Ni2Sb2Te5 (#12); r2SCAN+rVV10; cell volume V (36 atoms) 928.8 Å³; volume per atom 25.80 Å³
Pd3Co4 (#71); MEAM (force field) (remark: doubtful: it relaxed to a cell whose proportions differ from the given one's by over 8%); cell volume V 178.7 Å³; number of atoms in the cell 14; volume per atom 12.76 Å³